{"compound": "La5AuZn4", "space_group": "P4/mmm", "method": "DFT-r2SCAN", "net magnetic moment [μB/formula unit]": 0.02}
{"compound": "monoclinic Ce8MnS17", "space_group": "C2/m", "method": "DFT-r2SCAN", "net moment [μB per formula unit]": 5.00}
{"compound": "orthorhombic CaMg2Pd", "space_group": "Cmcm", "method": "DFT-r2SCAN", "magnetic moment [μB per formula unit]": 0.00}
{"compound": "La3MgBi5", "space_group": "P63/mcm", "method": "r2SCAN+rVV10", "total spin moment [μB per formula unit]": 0.00}
{"compound": "cubic MnSe4Y2", "space_group": "Fd-3m", "method": "DFT-PBE", "remark": "other calculations of this phase find no net moment", "magnetic moment per formula unit [μB]": 5.00}
{"compound": "CoSi4", "space_group": "P3121", "method": "DFT-r2SCAN", "magnetic moment [μB/formula unit]": 0.00}
{"compound": "NiVO4", "space_group": "C2/m", "method": "DFT-r2SCAN", "remark": "the magnetic order is undecided", "net magnetic moment [μB per formula unit]": 1.00}
{"compound": "tetragonal CaSc2", "space_group": "I4/mmm", "method": "DFT-r2SCAN", "magnetic moment per formula unit [μB]": 0.00}
{"compound": "hexagonal vanadium(IV) oxide", "space_group": "P63mc", "method": "DFT-PBEsol", "remark": "another spin order may be lower", "total spin moment per formula unit [μB]": 1.00}
{"compound": "tetragonal InMn2Sn", "space_group": "P4/mmm", "method": "PBEsol+SOC", "remark": "not the ground state", "net magnetic moment [μB/formula unit]": 5.87}
{"compound": "MnNiSiO4", "space_group": "Pnma", "method": "PBE+U", "magnetic moment per formula unit [μB]": 0.00}
{"compound": "monoclinic Li3MgNO4U", "space_group": "Cm", "method": "DFT-r2SCAN", "net magnetic moment [μB/formula unit]": 0.00}
{"compound": "monoclinic LaNO3W", "space_group": "Cc", "method": "r2SCAN+rVV10", "magnetic moment [μB per formula unit]": 0.00}
{"compound": "hexagonal Be4F9K", "space_group": "P-6c2", "method": "r2SCAN0", "total spin moment [μB per formula unit]": 0.00}
{"compound": "cubic lanthanum iron oxide", "method": "LDA (VWN)", "remark": "another spin order may be lower", "net magnetic moment [μB per formula unit]": 2.89}
{"compound": "HfVCr4", "space_group": "P-3m1", "method": "DFT-PBE", "magnetic moment per formula unit [μB]": 0.00}
{"compound": "orthorhombic FeMn2Si3", "space_group": "Cmmm", "method": "DFT-PBEsol", "remark": "another spin order may be lower", "net moment [μB/formula unit]": 4.61}
{"compound": "cubic Mn3Sn", "space_group": "Pm-3m", "method": "r2SCAN+SOC", "remark": "not the ground state", "net moment [μB/formula unit]": 11.30}
{"compound": "tetragonal indium antimony telluride", "space_group": "I4/mmm", "method": "r2SCAN+rVV10", "magnetic moment [μB/formula unit]": 0.00}
{"compound": "cubic IrK2MnO6", "space_group": "Fm-3m", "method": "r2SCAN+U", "magnetic moment per formula unit [μB]": 1.21}
{"compound": "triclinic Mn3O7", "space_group": "P-1", "method": "r2SCAN+U", "remark": "the magnetic order is undecided", "net magnetic moment [μB per formula unit]": 1.0}
{"compound": "rhombohedral FeNi", "space_group": "R-3m", "method": "DFT (LDA)", "magnetic moment [μB per formula unit]": 2.87}
{"compound": "Cu3Sc4O8", "space_group": "R-3m", "method": "DFT-r2SCAN", "remark": "the magnetic order is undecided", "magnetic moment per formula unit [μB]": 1.00}
{"compound": "MgCu4Sn-type MgNi4Pr", "method": "DFT-r2SCAN", "remark": "4f moments left out", "total magnetic moment [μB per formula unit]": 0.70}